compound; symmetry; functional; result
Ca2Ir2Ge; C2/c; r²SCAN; "rigidity modulus 42.0 GPa; elastic modulus 110 GPa; ν 0.32; D_calc 8.60 g/cm3; bulk modulus 95.2 GPa; universal anisotropy index A^U 0.49"
ZnCu2O4; I41/amd, tetragonal; r²SCAN; "rigidity modulus 39.9 GPa; elastic modulus 105 GPa; ν 0.32; D_calc 5.57 g/cm3; bulk modulus 81.1 GPa; universal anisotropy index A^U 2.5"
AuPd6Mg5; Immm, orthorhombic; r²SCAN; "rigidity modulus 47.2 GPa; elastic modulus 125 GPa; ν 0.32; D_calc 8.45 g/cm3; bulk modulus 116 GPa; universal anisotropy index A^U 1.4"
Sn5Rh3Y2; Cmc21, orthorhombic; r²SCAN; "rigidity modulus 45.3 GPa; elastic modulus 119 GPa; ν 0.32; D_calc 8.53 g/cm3; bulk modulus 109 GPa; universal anisotropy index A^U 0.15"
NiCa3P4; Immm, orthorhombic; r²SCAN; "rigidity modulus 38.3 GPa; elastic modulus 97.2 GPa; ν 0.27; D_calc 3.02 g/cm3; bulk modulus 69.1 GPa; universal anisotropy index A^U 0.53"
perovskite-type Rh3LaB; -; r²SCAN; "rigidity modulus 69.4 GPa; elastic modulus 184 GPa; ν 0.33; D_calc 9.86 g/cm3; bulk modulus 176 GPa; universal anisotropy index A^U 0.34"
CrTa2; I4/mmm, tetragonal; r2SCAN+rVV10; "rigidity modulus 73 GPa; elastic modulus 197 GPa"
Al2AsP; P-4m2; r2SCAN+rVV10; "rigidity modulus 48 GPa; elastic modulus 121 GPa"